1. CsSnBr3 (R-3c): B3LYP cell volume (hexagonal axes) 1264 Å³, number of formula units Z 6, volume per atom 42.13 Å³
2. Rh3Ir (Pmm2): PET-OMat-S (machine-learned potential) cell volume 56.85 Å³, number of atoms in the cell 4
3. HfVO₄ (C2/m): r²SCAN cell volume 311.0 Å³, number of formula units Z 4
4. Sc₂FePd (P4/mmm): HISS cell volume (4 atoms) 65.65 Å³